Simulation summary

Zr2NiAg (space group Fm-3m) was studied in PBEsol, where its density of states within about 0.2 eV of the Fermi level equals 1.298 states/eV per atom, its mean Fermi velocity equals 3.190 10⁵ m/s, its shear modulus (Hill average) equals 10.41 GPa, its Young's modulus (Hill average) equals 30.45 GPa, its elastic constant C11 equals 139.8 GPa and its elastic constant C12 equals 134.4 GPa.
hcp Al (space group P63/mmc) was studied in PBEsol, where its density of states within about 0.2 eV of the Fermi level equals 0.411 states/eV per atom, its mean Fermi velocity equals 15.07 10⁵ m/s, its shear modulus (Hill average) equals 22.80 GPa, its Young's modulus (Hill average) equals 62.40 GPa, its energy relative to the Pm-3n structure equals -48.26 meV/atom and its Poisson's ratio (Hill average) equals 0.369. In the lab, Al (Fm-3m) shows a Young's modulus of 69 GPa (293 K) and a Poisson's ratio of 0.33 (cast). In the lab, Al (fcc, Fm-3m) shows a shear modulus of 27 GPa.